ZnBe3Se4 (space group #215) was studied in r²SCAN, where its Zn-site Vzz equals 0.00 ×10²¹ V/m², its Be-site Vzz equals -0.092 ×10²¹ V/m², its beryllium electric field gradient (EFG) asymmetry parameter equals 0.00, its magnitude of the Be quadrupole coupling constant equals 0.118 MHz, its highest pure quadrupole resonance frequency of beryllium equals 0.059 MHz and its Se-site Vzz equals -1.61 ×10²¹ V/m².